First-principles data

Compound; Space group; Functional; Bulk modulus K [GPa]; observed
Pt4Zr2HfGe2Si2; Immm, no. 71; PET-OMat-S (machine-learned potential); 175; -
rock-salt YbS; Fm-3m; r2SCAN, Reuss's bound at 300 K; 65; bulk modulus 74 GPa
V2ThCaO8; I-4m2, no. 119; r2SCAN+U; 122; -
NiFe2V3P6O24; P1, no. 1; r2SCAN+U; 141; -